DFT results

compound & space group & functional & remark & result \\
\hline
CeTc4P2 & P4_2/mnm & r²SCAN & - & unit cell volume (14 atoms) 217.8 Å³; volume per atom 15.56 Å³ \\
BaSr2Cu2Sc2O5S2 & I4/mmm & r²SCAN & - & unit cell volume (28 atoms) 435.7 Å³ \\
Zr3TaC2 & Pm & r²SCAN & - & unit cell volume (6 atoms) 97.81 Å³ \\
Li4Ba3As4 & Immm & r²SCAN & - & unit cell volume 535.9 Å³; number of atoms in the cell 22; volume per atom 24.36 Å³ \\
CuAuSn8 & C222 & GGA-PBEsol & - & unit cell volume (20 atoms) 480.8 Å³; volume per atom 24.04 Å³ \\
Cu2InAlO5 & P6_3/mmc & r²SCAN+D4 & - & unit cell volume (Z = 2) 200.5 Å³ \\
Au10In3 & P6_3/m & r²SCAN & - & unit cell volume 475.0 Å³; number of atoms in the cell 26 \\
BaSrZn3O5 & Amm2 & HSE & - & unit cell volume (Z = 2) 296.8 Å³ \\
AgGe2TeSe2 & Cmc2_1 & r²SCAN+rVV10 & - & unit cell volume 631.0 Å³; number of formula units Z 4; volume per atom 26.29 Å³ \\
CsCl-type barium oxide & Pm-3m & B1WC & - & unit cell volume 34.89 Å³; number of formula units Z 1 \\
Hf3NbC4 & Cmmm & SOGGA & - & unit cell volume (16 atoms) 188.6 Å³; volume per atom 11.79 Å³ \\
Lu12Co5Pd2 & Imm2 & r²SCAN & - & unit cell volume 817.8 Å³; number of formula units Z 2 \\
Ti2CSi MAX phase & - & vdW-DF-cx & - & unit cell volume (Z = 2) 101.7 Å³ \\
MgMnNiAl & F-43m & r²SCAN & - & unit cell volume (Z = 4) 224.2 Å³ \\
Pb3CdSe4 & C2/m & r²SCAN & - & unit cell volume (Z = 2) 445.1 Å³ \\
Fr2AgCl6 & Fm-3m & r²SCAN & - & unit cell volume 1129 Å³; number of atoms in the cell 36; volume per atom 31.35 Å³ \\
Mn2FeSi & F-43m & GGA-PBEsol & - & unit cell volume (16 atoms) 168.3 Å³ \\
ScGaF6 & R-3 & r²SCAN & - & unit cell volume (hexagonal axes) 321.1 Å³; number of formula units Z 3 \\
NbVNi4 & Pmmn & PET-OMat-S (machine-learned potential) & - & unit cell volume 147.5 Å³; number of atoms in the cell 12 \\
SZO (SrZrO3) & R-3c & GGA-PBEsol & - & unit cell volume (hexagonal axes, 30 atoms) 413.4 Å³ \\
neodymium cuprate (Nd2CuO4) & I4/mmm & r²SCAN & - & unit cell volume 184.3 Å³; number of formula units Z 2; volume per atom 13.17 Å³ \\
HfZr2VS8 & P3m1 & rev-vdW-DF2 & - & unit cell volume (Z = 1) 251.7 Å³ \\
HgSiSbH & P3m1 & DFT-LDA & doubtful: it relaxed to a cell whose proportions differ from the given one's by over 8% & unit cell volume 94.27 Å³; number of formula units Z 1; volume per atom 23.57 Å³ \\
RuAsP & Pmn21 & PET-OMat-S (machine-learned potential) & - & unit cell volume (Z = 2) 95.45 Å³; volume per atom 15.91 Å³ \\